Calculated properties

Compound	Symmetry	Case	Functional	Result
Rh2O3(II)-type Ga$_2$O$_3$	-	300 K	DFT (r2SCAN)	frequency below which heat is carried (50%) 89 cm-1; frequency below which heat is carried (90%) 242 cm-1
orthorhombic TiOBr	Pmmn	-	r2SCAN+U+rVV10	electron mass (along b) 0.78 m_e; electron mass (along a) 10 m_e
tetragonal Ag$_2$TeI$_4$	I4/m	biaxially strained by -0.8% in the (100) plane	MACE-MPA-0 (machine-learned potential)	energy relative to the unstrained cell 0.329 meV/atom; mean in-plane stress, positive in tension -0.167 GPa
orthorhombic Mg$_2$AgGa$_3$	Pmm2	-	DFT (r2SCAN)	electrons per atom (filled shells, Ag 4d) 9.8; band centre from the Fermi level (filled shells, Ag 4d) -5.74 eV; electrons per atom (filled shells, Ga 4s) 1.3; band centre from the Fermi level (filled shells, Ga 4s) -6.51 eV; electrons per atom (filled shells, Ga 4p) 2.7; band centre from the Fermi level (filled shells, Ga 4p) -3.54 eV
Ba2Ir2SnSi	P4mm	-	r2SCAN+rVV10	hydrostatic bulk modulus 22.3 GPa
9R-BaSiO$_3$	-	300 K	DFT (r2SCAN)	median free path (heat carriers) 26 nm; median speed (heat carriers) 3.3 km/s; median lifetime (heat carriers) 6.3 ps
P4/nmm WO3(001) on I-4 ZnGa2S4(100)	-	-	r2SCAN+rVV10 with HSE06 band edges	valence offset (film less substrate) -0.897 eV; conduction offset (film less substrate) -2.80 eV
beta-MnSe	-	-	DFT (r2SCAN)	mean Bader basin volume (Mn) 15.3 Å³; mean Bader basin volume (Se) 34.6 Å³
tetragonal Be$_2$TeSe	I-42d	Al substitutional on Be, growth conditions most conducive to defect formation	r2SCAN with HSE06 band edges	formation energy with Fermi level in mid gap 0.60 eV
BaCeNiSe4	P21/m	-	r2SCAN+rVV10	electrons per atom (filled shells, Ba 5p) 6.0; band centre from the Fermi level (filled shells, Ba 5p) -12.98 eV; electrons per atom (filled shells, Ce 5d) 2.0; electrons per atom (filled shells, Ce 4f) 1.2; band centre from the Fermi level (filled shells, Ce 4f) -0.53 eV; electrons per atom (filled shells, Ni 3d) 8.6
Ba3Bi2Sb4	C2/m	-	hybrid DFT (HSE06)	calculated band gap with spin-orbit coupling 0.00 eV
NiRhTeO6	P42nm	at 300 K	r2SCAN+U	lattice thermal conductivity 29 W/(m K); isotopically pure lattice thermal conductivity 29 W/(m K); lattice thermal conductivity in 100 nm grains 15 W/(m K); lattice thermal diffusivity 10 mm²/s; isochoric heat capacity 2.84 MJ/(m³ K); heat capacity weighted anharmonic linewidth percent of frequency 0.77
rhombohedral Mg$_3$CdZn$_3$O$_7$	R3m	-	MACE-MPA-0 (machine-learned potential)	elastic constant C44 32.40 GPa; Poisson's ratio (Hill average) 0.342; longitudinal speed of sound in a polycrystal 6.020 km/s; transverse speed of sound in a polycrystal 2.947 km/s; elastic Debye temperature 420.1 K
tetragonal ScRuN	P4$_2$/mmc	-	DFT (r2SCAN)	volume 13.7 Å³ per atom
MnP2S6	C2/c	-	DFT (r2SCAN)	mean spins with what they induce (Mn) 5 μB
spinel Sn3N4	Fd-3m	Ga on Sn's site, site 8a at 0.12 0.12 0.12, in equilibrium with the phases into which the crystal would decompose	r2SCAN with HSE06 band edges	formation energy with Fermi level in mid gap 2.03 eV
K3CeAc2O6	C2/m	-	r2SCAN+U shifted to the HSE06 gap	refractive index at long wavelengths 1.82; electronic permittivity 3.30; refractive index at 589 nm 1.85; birefringence at long wavelengths 0.078; birefringence at 589 nm 0.086; onset of direct absorption at 1 per μm 3.30 eV
tetragonal Ti$_2$FeRh	P4/mmm	-	DFT (r2SCAN)	wavelength (dip in reflectance) 490 nm; reflectance (dip in reflectance) 47 %
Na4Y3US8	R-3m	-	DFT (r2SCAN)	sizes of spin moments (with spin-orbit coupling, U) 2.38 μB
tetragonal Ag$_3$Au$_4$Ga	I4/mmm	-	DFT (r2SCAN)	electrons per atom (filled shells, Ag 4d) 9.9; band centre from the Fermi level (filled shells, Ag 4d) -4.72 eV; electrons per atom (filled shells, Au 5d) 9.7; band centre from the Fermi level (filled shells, Au 5d) -4.55 eV; electrons per atom (filled shells, Ga 4s) 1.5; band centre from the Fermi level (filled shells, Ga 4s) -6.37 eV
YIn3S6	P21/m	at 300 K	DFT (r2SCAN)	cubic forces at classical thermal displacements percent of harmonic 19; four phonon percent of heat carrying phonons scattering 8; tunnelling percent of conductivity 18
HfRh4Zn2Al	P4/mmm	-	PBEsol with spin–orbit coupling	plasma energy (a) 3.8 eV; plasma energy (c) 4.0 eV
CoNi2InC	P4/mmm	-	DFT (r2SCAN)	plasma frequency 3.48 eV; rms Fermi velocity 3.50 ×10⁵ m/s; resistivity times mean free path 15.6 ×10⁻¹⁶ Ω m²; lowest plasma frequency 3.44 eV; highest plasma frequency 3.51 eV; resistivity times mean free path along best axis 15.2 ×10⁻¹⁶ Ω m²
Cs2LiSrBr5	Cmc21	-	r2SCAN+rVV10	energy above hull 26 meV/atom; cohesive energy 3.49 eV/atom; density 3.80 g/cm³